r2SCAN+rVV10 gives YCuSe2 (P3m1) a net magnetic moment μ of 0.00 μB per atom. DFT-r2SCAN predicts that Cu2MgO4 (R-3m) has a net magnetic moment μ of 0.00 μB per atom. r2SCAN+rVV10 predicts that BaCuTeO4 (Cc) has a net magnetic moment μ of 0.00 μB per atom. r2SCAN+U gives Li2FeO3 (R3) a net magnetic moment μ of 0.00 μB per atom. r2SCAN+rVV10 predicts that NaSbTeSe (Pm) has a net magnetic moment μ of 0.00 μB per atom. DFT-PBEsol gives SrCd4 (I4/mmm) a net magnetic moment μ of 0.00 μB per atom. r2SCANh predicts that Mg2ScNbO6 (R3) has a net magnetic moment μ of 0.00 μB per atom. DFT-r2SCAN predicts that RbCd2Bi2 (I4/mmm) has a net magnetic moment μ of 0.00 μB per atom.